Simulation summary

Compound & Symmetry & System & Theory & Result & experiment \\
\hline
Ba2Sr2P2Te & R-3m, no. 166 & - & HSE06 & calculated least direct gap 2.15 eV & - \\
tellurium(IV) oxide (TeO2) & P2_1/c, no. 14 & - & optB86b-vdW & formation energy -1.11 eV/atom & TeO2 (P41212): formation enthalpy -77.1 kcal/mol (298 K) \\
BaAg2GeSe4 & I222, no. 23 & - & r2SCAN+rVV10 & density 5.84 g/cm³; energy above competing phases -22 meV/atom; cohesive energy 3.77 eV/atom & density 5.687 g/cm³ (orthorhombic, calculated from X-ray cell) \\
half-Heusler TaFeSb & F-43m, no. 216 & temperature: 300 & Boltzmann equation in PET-MAD, on a structure that the potential relaxed and DFT didn't & share of the lattice thermal conductivity that is tunnelling between modes at 300 K by the Boltzmann equation in a learned potential 0.0 %; share of the heat-carrying phonons' scattering that is by four-phonon collisions at 300 K by the Boltzmann equation in a learned potential 3 %; free path beyond which half of the heat is carried at 300 K by the Boltzmann equation in a learned potential 66.6 nm & - \\
NiPd3Al4 & Im-3m & - & PBE & density 7.19 g/cm³; energy above competing phases 57 meV/atom; cohesive energy 4.49 eV/atom; states at Fermi level 0.38 per eV per atom & - \\
AgSnF8 & Cm, no. 8 & - & PBE & net magnetic moment 0.00 μB/atom & - \\
ScSn4 & Cmcm, no. 63 & - & r²SCAN & net magnetic moment 0.00 μB/atom & - \\
Hf3TaB8 & P6/mmm & - & PET-OMAD-S (machine-learned potential) & elastic Debye temperature 648.2 K & - \\